First-principles data

We ran PBEsol on La2Mn4RhB4 (Fmmm) and found that its unit-cell volume (Z = 4) is 568.8 Å³.
When nickel(II) niobate (Pbcn) is calculated with PBE, the unit-cell volume (36 atoms) is 410.0 Å³.
We ran r²SCAN on Os<sub>2</sub>AuBe<sub>3</sub> (P4/mmm) and found that its unit-cell volume (Z = 1) is 69.00 Å³.
We ran r²SCAN on Ba<sub>3</sub>PbBr<sub>8</sub> (I4/mmm) and found that its unit-cell volume (24 atoms) is 889.9 Å³.
When GeBiSbTe4 (C2/m) is calculated with rev-vdW-DF2, the unit-cell volume (28 atoms) is 890.5 Å³.
When MoMnPt<sub>6</sub> (P4/mmm) is calculated with r²SCAN, the unit-cell volume (8 atoms) is 121.3 Å³ and the volume per atom is 15.16 Å³.
When BaZnAsF (P4/nmm) is calculated with PBEsol, the unit-cell volume (8 atoms) is 165.4 Å³.
When V5Au (Cmmm) is calculated with SOGGA11, the unit-cell volume is 175.3 Å³ and the number of atoms in the cell is 12.